DFT results

wurtzite CdSe (P63mc) was studied in AM05, where its formation energy from the elements equals -0.6 eV per atom. In experiments on it, the formation enthalpy is -136.6 kJ/mol (α, 298.15 K, emf).
Within r²SCAN, Nd3CuAl5 (P2/m, #10) (remark: 4f moments left out) is found to have a net magnetic moment μ of 0.0 μB/atom.